* crystalline AlRu on amorphous HfO2 with 4.5 O/nm² between them: r2SCAN with HSE06 band edges (remark: a learned potential made the glass; doubtful) E_F − E_v at the interface 3.60 eV
* largely disordered Al3Ni on amorphous ZrO2 with 2 O/nm² between them: r2SCAN with HSE06 band edges (remark: a learned potential made the glass; doubtful) E_F − E_v at the interface 4.257 eV
* crystalline Ni gate electrode on a-Al2O3, interfacial oxygen 2 nm⁻²: r2SCAN with HSE06 band edges (remark: a learned potential made the glass; doubtful) E_F − E_v at the interface 3.165 eV
* crystalline Hf3YN4 gate electrode on a-HfO2, interfacial oxygen 2 nm⁻²: r2SCAN with HSE06 band edges (remark: a learned potential made the glass; doubtful) E_F − E_v at the interface 4.401 eV
* crystalline WZr on amorphous ZrO2 with 4.5 O/nm² between them: r2SCAN with HSE06 band edges (remark: a learned potential made the glass; doubtful) E_F − E_v at the interface 4.10 eV
* crystalline Nb3MoN4 on amorphous HfO2 with 7 O/nm² between them: r2SCAN with HSE06 band edges (remark: a learned potential made the glass; doubtful) E_F − E_v at the interface 2.554 eV
* largely disordered Pt3La gate electrode on a-ZrO2, interfacial oxygen 4.5 nm⁻²: r2SCAN with HSE06 band edges (remark: a learned potential made the glass; doubtful) E_F − E_v at the interface 3.387 eV
* amorphous Be0.9Ba0.1O1 on 4H-SiC: r2SCAN with hybrid band edges (remark: a learned potential made the glass) VBO (4H-SiC − Be0.9Ba0.1O1) 2.663 eV
* Zr3Ga on amorphous ZrO2: r2SCAN with HSE06 band edges (remark: a learned potential made the glass; doubtful) E_F − E_v at the interface 4.088 eV